## BaCaAgIO6 in Cm
HSE results
net spin moment: 0.0 μB/atom